First-principles data

DFT-r2SCAN predicts that GaPtCu2 (P2_1/m, monoclinic) has a states at the Fermi level per eV per atom of its element (Cu 3d) of 0.093, a states at the Fermi level per eV per atom of its element (Pt 5d) of 0.22, a states at the Fermi level per eV per atom of its element (Ga 4s) of 0.054 and a states at the Fermi level per eV per atom of its element (Ga 4p) of 0.32.
DFT-r2SCAN predicts that TaW4 (I4/m) has a states at the Fermi level per eV per atom of its element (Ta 5d) of 0.28 and a states at the Fermi level per eV per atom of its element (W 5d) of 0.27.
DFT-r2SCAN predicts that TiNb3Al2C2 (P3m1) has a states at the Fermi level per eV per atom of its element (Ti 3d) of 0.82, a states at the Fermi level per eV per atom of its element (Nb 4d) of 0.56, a states at the Fermi level per eV per atom of its element (Al 3p) of 0.15 and a states at the Fermi level per eV per atom of its element (C 2p) of 0.068.
DFT-r2SCAN predicts that antiperovskite SnYb3O (Pm-3m, cubic) has a states at the Fermi level per eV per atom of its element (Yb 5d) of 0.044, a states at the Fermi level per eV per atom of its element (Yb 4f) of 0.59, a states at the Fermi level per eV per atom of its element (Sn 5s) of 0.001, a states at the Fermi level per eV per atom of its element (Sn 5p) of 0.019 and a states at the Fermi level per eV per atom of its element (O 2p) of 0.013.
DFT-r2SCAN gives RhTa6Sb (Pm-3, cubic) a states at the Fermi level per eV per atom of its element (Ta 5d) of 1.17, a states at the Fermi level per eV per atom of its element (Rh 4d) of 1.06, a states at the Fermi level per eV per atom of its element (Sb 5s) of 0.021 and a states at the Fermi level per eV per atom of its element (Sb 5p) of 0.18.
DFT-r2SCAN gives Pt2MgScBa (I-4m2, tetragonal) a states at the Fermi level per eV per atom of its element (Ba 5d) of 0.45, a states at the Fermi level per eV per atom of its element (Sc 3d) of 0.73 and a states at the Fermi level per eV per atom of its element (Pt 5d) of 0.10.
DFT-r2SCAN predicts that Ru5Si3 (Pbam, orthorhombic) has a states at the Fermi level per eV per atom of its element (Ru 4d) of 0.89 and a states at the Fermi level per eV per atom of its element (Si 3p) of 0.14.
DFT-r2SCAN gives SrNi4Al8 (I4/mmm) a states at the Fermi level per eV per atom of its element (Sr 4d) of 0.30, a states at the Fermi level per eV per atom of its element (Ni 3d) of 0.39 and a states at the Fermi level per eV per atom of its element (Al 3p) of 0.18.
DFT-r2SCAN gives GaInYLa (F-43m, cubic) a states at the Fermi level per eV per atom of its element (Ga 4p) of 0.23.
DFT-r2SCAN predicts that In6Au4Ba (P-6m2, hexagonal) has a states at the Fermi level per eV per atom of its element (Ba 5d) of 0.35, a states at the Fermi level per eV per atom of its element (Au 5d) of 0.076, a states at the Fermi level per eV per atom of its element (In 5s) of 0.11 and a states at the Fermi level per eV per atom of its element (In 5p) of 0.32.
DFT-r2SCAN predicts that Rh3MoV (C2/c, monoclinic) has a states at the Fermi level per eV per atom of its element (V 3d) of 1.39, a states at the Fermi level per eV per atom of its element (Mo 4d) of 1.09 and a states at the Fermi level per eV per atom of its element (Rh 4d) of 0.60.
DFT-r2SCAN gives SrZn3Ga2 (C2/m) a states at the Fermi level per eV per atom of its element (Sr 4d) of 0.40, a states at the Fermi level per eV per atom of its element (Zn 3d) of 0.011, a states at the Fermi level per eV per atom of its element (Ga 4s) of 0.028 and a states at the Fermi level per eV per atom of its element (Ga 4p) of 0.52.
DFT-r2SCAN gives SnIn6La (Cmmm, orthorhombic) a states at the Fermi level per eV per atom of its element (La 5d) of 0.67, a states at the Fermi level per eV per atom of its element (La 4f) of 0.16, a states at the Fermi level per eV per atom of its element (In 5s) of 0.10, a states at the Fermi level per eV per atom of its element (In 5p) of 0.34, a states at the Fermi level per eV per atom of its element (Sn 5s) of 0.083 and a states at the Fermi level per eV per atom of its element (Sn 5p) of 0.40.
DFT-r2SCAN predicts that La6Zn3Al (P21/m) has a states at the Fermi level per eV per atom of its element (La 5d) of 0.98, a states at the Fermi level per eV per atom of its element (La 4f) of 0.12, a states at the Fermi level per eV per atom of its element (Zn 3d) of 0.013 and a states at the Fermi level per eV per atom of its element (Al 3p) of 0.40.
DFT-r2SCAN predicts that V2PaBiO8 (I-4m2, tetragonal) has a states at the Fermi level per eV per atom of its element (Bi 6s) of 0.002, a states at the Fermi level per eV per atom of its element (Bi 6p) of 0.036, a states at the Fermi level per eV per atom of its element (Pa 6d) of 0.013, a states at the Fermi level per eV per atom of its element (Pa 5f) of 0.25, a states at the Fermi level per eV per atom of its element (V 3d) of 0.41 and a states at the Fermi level per eV per atom of its element (O 2p) of 0.029.
r²SCAN+rVV10 gives Au2InAlSe4 (I-4) a states at the Fermi level per eV per atom of its element (Au 5d) of 0.003, a states at the Fermi level per eV per atom of its element (In 5s) of 0.00, a states at the Fermi level per eV per atom of its element (In 5p) of 0.00, a states at the Fermi level per eV per atom of its element (Al 3p) of 0.00 and a states at the Fermi level per eV per atom of its element (Se 4p) of 0.003.
DFT-r2SCAN gives IrU (Cmcm, orthorhombic) a states at the Fermi level per eV per atom of its element (U 6d) of 0.58, a states at the Fermi level per eV per atom of its element (U 5f) of 1.95 and a states at the Fermi level per eV per atom of its element (Ir 5d) of 0.20.
DFT-r2SCAN gives YRu2Ge2B (P4/mmm) a states at the Fermi level per eV per atom of its element (Y 4d) of 0.61, a states at the Fermi level per eV per atom of its element (Ru 4d) of 0.47, a states at the Fermi level per eV per atom of its element (Ge 4s) of 0.042, a states at the Fermi level per eV per atom of its element (Ge 4p) of 0.21 and a states at the Fermi level per eV per atom of its element (B 2p) of 0.28.
DFT-r2SCAN gives Pt6Si5 (P2_1/m, monoclinic) a states at the Fermi level per eV per atom of its element (Pt 5d) of 0.077 and a states at the Fermi level per eV per atom of its element (Si 3p) of 0.12.
DFT-r2SCAN gives PtPdY2 (P4/mmm, tetragonal) a states at the Fermi level per eV per atom of its element (Y 4d) of 0.59, a states at the Fermi level per eV per atom of its element (Pd 4d) of 0.18 and a states at the Fermi level per eV per atom of its element (Pt 5d) of 0.20.
DFT-r2SCAN predicts that Zn2Ni9Co (P4/mmm, tetragonal) has a states at the Fermi level per eV per atom of its element (Co 3d) of 0.88, a states at the Fermi level per eV per atom of its element (Ni 3d) of 0.58 and a states at the Fermi level per eV per atom of its element (Zn 3d) of 0.019.
DFT-r2SCAN predicts that Zn3Pd4Zr (R-3m, rhombohedral) has a states at the Fermi level per eV per atom of its element (Zr 4d) of 0.88, a states at the Fermi level per eV per atom of its element (Pd 4d) of 0.24 and a states at the Fermi level per eV per atom of its element (Zn 3d) of 0.007.
DFT-r2SCAN predicts that PdNi5Co2 (Pbam, orthorhombic) has a states at the Fermi level per eV per atom of its element (Co 3d) of 1.55, a states at the Fermi level per eV per atom of its element (Ni 3d) of 1.17 and a states at the Fermi level per eV per atom of its element (Pd 4d) of 0.46.
r²SCAN+rVV10 predicts that SnU2Tl2Se6 (C2/m, monoclinic) has a states at the Fermi level per eV per atom of its element (Se 4p) of 0.040.
r²SCAN+U predicts that AlMnO4 (I4_1md, tetragonal) has a states at the Fermi level per eV per atom of its element (Mn 3d) of 0.17, a states at the Fermi level per eV per atom of its element (Al 3p) of 0.007 and a states at the Fermi level per eV per atom of its element (O 2p) of 0.42.
DFT-r2SCAN gives SrRh2As2 (P21/c) a states at the Fermi level per eV per atom of its element (Sr 4d) of 0.28, a states at the Fermi level per eV per atom of its element (Rh 4d) of 0.33, a states at the Fermi level per eV per atom of its element (As 4s) of 0.017 and a states at the Fermi level per eV per atom of its element (As 4p) of 0.24.
DFT-r2SCAN predicts that Mg2CaSr4 (R-3m, rhombohedral) has a states at the Fermi level per eV per atom of its element (Sr 4d) of 1.23 and a states at the Fermi level per eV per atom of its element (Ca 3d) of 0.66.
DFT-r2SCAN predicts that Ti6C3P (P2_1/m, monoclinic) has a states at the Fermi level per eV per atom of its element (Ti 3d) of 0.60, a states at the Fermi level per eV per atom of its element (C 2p) of 0.060 and a states at the Fermi level per eV per atom of its element (P 3p) of 0.047.
DFT-r2SCAN gives ScHfPd4Ga2 (P-6m2) a states at the Fermi level per eV per atom of its element (Sc 3d) of 0.73, a states at the Fermi level per eV per atom of its element (Hf 5d) of 0.84, a states at the Fermi level per eV per atom of its element (Pd 4d) of 0.16, a states at the Fermi level per eV per atom of its element (Ga 4s) of 0.030 and a states at the Fermi level per eV per atom of its element (Ga 4p) of 0.79.
r²SCAN+rVV10 predicts that Tl2K2Te2Se (C2/m, monoclinic) has a states at the Fermi level per eV per atom of its element (Tl 6s) of 0.021, a states at the Fermi level per eV per atom of its element (Tl 6p) of 0.006, a states at the Fermi level per eV per atom of its element (Te 5s) of 0.001, a states at the Fermi level per eV per atom of its element (Te 5p) of 0.067 and a states at the Fermi level per eV per atom of its element (Se 4p) of 0.004.
DFT-r2SCAN gives PtIrLa4 (C2/m, monoclinic) a states at the Fermi level per eV per atom of its element (La 5d) of 1.02, a states at the Fermi level per eV per atom of its element (La 4f) of 0.096, a states at the Fermi level per eV per atom of its element (Ir 5d) of 0.14 and a states at the Fermi level per eV per atom of its element (Pt 5d) of 0.083.
DFT-r2SCAN predicts that Sn3YBa (Cmcm, orthorhombic) has a states at the Fermi level per eV per atom of its element (Ba 5d) of 0.54, a states at the Fermi level per eV per atom of its element (Y 4d) of 0.62, a states at the Fermi level per eV per atom of its element (Sn 5s) of 0.031 and a states at the Fermi level per eV per atom of its element (Sn 5p) of 0.31.